Within PBE+D3(BJ), InSn (P63/mmc) is found to have a volume of the unit cell of 116.5 Å³ and a number of formula units Z of 2.
Within HSE06 hybrid DFT, tetragonal thulium manganese germanide TmMn2Ge2 (I4/mmm, no. 139) (remark: doubtful) is found to have a unit cell volume (Z = 2) of 187.9 Å³.
Within r2SCAN meta-GGA, tetragonal titanium vanadium carbide TiVC2 (P4/mmm, no. 123) is found to have a volume of the unit cell of 37.92 Å³ and a number of atoms in the cell of 4.
orthorhombic gallium aluminum arsenide Ga2AlAs3 (Imm2, no. 44) was studied in AM05, where its volume of the unit cell equals 274.4 Å³ and its number of formula units Z equals 2.
InAl2N3 (Cm) was studied in PET-OMAD-S (machine-learned potential), where its volume of the conventional unit cell (Z = 4) equals 287.3 Å³ and its volume per atom equals 11.97 Å³.
monoclinic Ir2SbAsTe2 (Pm, no. 6) was studied in DFT-LDA, where its volume of the conventional unit cell (6 atoms) equals 128.3 Å³.
monoclinic NbSe2Br2 (C2/m, no. 12) was studied in r2SCAN+D3(BJ), where its volume of the conventional unit cell equals 514.6 Å³ and its number of formula units Z equals 4.
Within r2SCAN meta-GGA, orthorhombic MgNiRuGa intermetallic (Pmmm, no. 47) is found to have a volume of the unit cell of 53.32 Å³ and a number of atoms in the cell of 4.
MgGa2O4 (R3m) was studied in MACE-MPA-0 (machine-learned potential), where its conventional cell volume (hexagonal axes, 42 atoms) equals 447.1 Å³.
trigonal hafnium zirconium nitride Hf2Zr3N4 (P-3m1, no. 164) was studied in DFT (PBEsol), where its volume of the unit cell (9 atoms) equals 116.4 Å³.
Within MACE-MPA-0 (machine-learned potential), monoclinic titanium vanadium chromium nitride TiVCr2N4 (P2/m, no. 10) is found to have a cell volume V of 207.8 Å³, a number of atoms in the cell of 24 and a volume per atom of 8.659 Å³.
Within DFT (PBEsol), cubic bismuth indium hydride BiInH6 (Fm-3m, no. 225) is found to have a unit-cell volume (Z = 4) of 510.9 Å³ and a volume per atom of 15.97 Å³.
Within r2SCAN meta-GGA, La3PtAu2As3 (P3m1) is found to have a volume of the unit cell (Z = 1) of 235.8 Å³.
monoclinic LiP4N7 (C2/c, no. 15) was studied in r2SCAN meta-GGA, where its unit cell volume (48 atoms) equals 496.8 Å³ and its volume per atom equals 10.35 Å³.
Within PBE+D3(BJ), CdSn2ZnO4 (P4mm) is found to have a unit cell volume of 122.4 Å³ and a number of formula units Z of 1.
Sr4Mg4GaSiSn2 (Pm) was studied in DFT (PBEsol), where its cell volume equals 333.1 Å³, its number of formula units Z equals 1 and its volume per atom equals 27.76 Å³.
Within r2SCAN meta-GGA, tetragonal Hf2Nb5Pt intermetallic (P4/mmm, no. 123) is found to have a unit cell volume of 147.3 Å³ and a number of formula units Z of 1.
tetragonal Sc2Hf2ZrPt5 intermetallic (P4/mmm, no. 123) was studied in r2SCAN meta-GGA, where its volume of the unit cell equals 181.8 Å³ and its number of formula units Z equals 1.
rhombohedral Cd5HgSSe5 (R3, no. 146) was studied in Stillinger-Weber (force field), where its conventional cell volume (hexagonal axes) equals 981.9 Å³ and its number of atoms in the cell equals 36.
orthorhombic TiMo intermetallic (Cmmm, no. 65) was studied in EAM (force field) (remark: doubtful: it relaxed to a cell whose proportions differ from the given one's by over 8%), where its conventional cell volume equals 66.07 Å³ and its number of formula units Z equals 2.
rhombohedral yttrium indium aluminum oxide YInAl2O6 (R32, no. 155) was studied in DFT (PBE), where its unit-cell volume (hexagonal axes, Z = 3) equals 310.0 Å³.
Within DFT (PBE), orthorhombic indium aluminum phosphide InAl2P3 (Imm2, no. 44) is found to have a cell volume (Z = 2) of 271.0 Å³.
Within r2SCAN meta-GGA, triclinic Ta8PdPt intermetallic (P-1, no. 2) is found to have a unit cell volume (10 atoms) of 173.9 Å³.
Within r2SCAN meta-GGA, Sc3Co4Hg (R-3m) is found to have a volume of the conventional unit cell (hexagonal axes, Z = 3) of 354.8 Å³.